crystal & symmetry & theory & remark & result \\
\hline
AlAgLa$_{2}$S$_{5}$ & Cmc2$_{1}$ & r2SCAN meta-GGA & signs depend on the cell's orientation & Pockels coefficient r$_{23}$ 1.26 pm/V; Pockels coefficient r$_{42}$ 1.17 pm/V; Pockels coefficient r$_{33}$ 0.75 pm/V; Pockels coefficient r$_{13}$ 0.48 pm/V; Pockels coefficient r$_{51}$ 0.10 pm/V \\
Nd₂AlO₃N & I4mm & r2SCAN meta-GGA & signs depend on the cell's orientation & Pockels coefficient r$_{51}$ -4.40 pm/V; Pockels coefficient r$_{33}$ 3.10 pm/V; Pockels coefficient r$_{13}$ -1.39 pm/V \\
Ba6Nb2O11 & P1 & r2SCAN meta-GGA & signs depend on the cell's orientation & Pockels coefficient r$_{22}$ 1.10 pm/V; Pockels coefficient r$_{21}$ 0.64 pm/V; Pockels coefficient r$_{32}$ -0.55 pm/V; Pockels coefficient r$_{52}$ 0.48 pm/V; Pockels coefficient r$_{61}$ 0.45 pm/V; Pockels coefficient r$_{13}$ 0.40 pm/V \\
ordered Sb$_{2}$Se$_{1.5}$S$_{1.5}$ & Pmc2$_{1}$ & r2SCAN and r2SCAN+rVV10 & signs depend on the cell's orientation & Pockels coefficient r$_{42}$ 3.01 pm/V; Pockels coefficient r$_{51}$ 2.57 pm/V; Pockels coefficient r$_{23}$ 0.42 pm/V; Pockels coefficient r$_{33}$ 0.39 pm/V; Pockels coefficient r$_{13}$ -0.04 pm/V \\
Bi$_{2}$Ba$_{5}$O$_{10}$ & Cc & r2SCAN meta-GGA & signs depend on the cell's orientation & Pockels coefficient r$_{23}$ 1.90 pm/V; Pockels coefficient r$_{13}$ -1.15 pm/V; Pockels coefficient r$_{21}$ -0.24 pm/V; Pockels coefficient r$_{33}$ -0.11 pm/V \\
Zn2Sn2AsP3 & C2 & r2SCAN meta-GGA & signs depend on the cell's orientation & Pockels coefficient r$_{63}$ 1.70 pm/V; Pockels coefficient r$_{22}$ -0.13 pm/V \\
Au2SnS3 & Cmc21 & r2SCAN and r2SCAN+rVV10 & signs depend on the cell's orientation & Pockels coefficient r$_{23}$ 1.96 pm/V; Pockels coefficient r$_{13}$ 1.87 pm/V; Pockels coefficient r$_{51}$ 1.78 pm/V; Pockels coefficient r$_{42}$ 1.52 pm/V; Pockels coefficient r$_{33}$ -0.18 pm/V \\
SnGaCuS$_{4}$ & I-4 & r2SCAN meta-GGA & signs depend on the cell's orientation & Pockels coefficient r$_{63}$ 3.53 pm/V; Pockels coefficient r$_{41}$ 2.85 pm/V; Pockels coefficient r$_{13}$ -1.76 pm/V; Pockels coefficient r$_{51}$ -1.68 pm/V \\
ScLu$_{15}$O$_{24}$ & C2 & r2SCAN meta-GGA & signs depend on the cell's orientation & Pockels coefficient r$_{12}$ 0.04 pm/V; Pockels coefficient r$_{52}$ -0.04 pm/V \\
Al$_{2}$Cs$_{2}$Si$_{3}$O$_{10}$ & Fdd2 & r2SCAN meta-GGA & signs depend on the cell's orientation & Pockels coefficient r$_{33}$ 0.86 pm/V; Pockels coefficient r$_{23}$ -0.50 pm/V; Pockels coefficient r$_{13}$ 0.40 pm/V; Pockels coefficient r$_{42}$ 0.34 pm/V; Pockels coefficient r$_{51}$ -0.20 pm/V \\
CaGeSe2 & Pm & r2SCAN and r2SCAN+rVV10 & signs depend on the cell's orientation & Pockels coefficient r$_{42}$ 2.46 pm/V; Pockels coefficient r$_{23}$ -1.38 pm/V; Pockels coefficient r$_{51}$ -0.46 pm/V; Pockels coefficient r$_{53}$ -0.35 pm/V \\
BaSrMgP2 & Cmc21 & r2SCAN and r2SCAN+rVV10 & signs depend on the cell's orientation & Pockels coefficient r$_{33}$ -2.82 pm/V; Pockels coefficient r$_{23}$ 1.95 pm/V; Pockels coefficient r$_{42}$ 1.33 pm/V; Pockels coefficient r$_{13}$ 1.14 pm/V; Pockels coefficient r$_{51}$ 0.93 pm/V \\
SnMgAg$_{2}$S$_{4}$ & P-42m & r2SCAN meta-GGA & signs depend on the cell's orientation & Pockels coefficient r$_{41}$ 1.34 pm/V; Pockels coefficient r$_{63}$ 0.09 pm/V \\
K3MnCrO8 & R3m & r2SCAN meta-GGA & signs depend on the cell's orientation & Pockels coefficient r$_{33}$ -26.9 pm/V; Pockels coefficient r$_{13}$ 6.02 pm/V; Pockels coefficient r$_{51}$ 3.92 pm/V; Pockels coefficient r$_{22}$ -0.13 pm/V \\
Na2NiO2 & Cmc21 & r2SCAN and r2SCAN+U & signs depend on the cell's orientation & Pockels coefficient r$_{51}$ -1.43 pm/V; Pockels coefficient r$_{13}$ -0.53 pm/V; Pockels coefficient r$_{23}$ -0.09 pm/V \\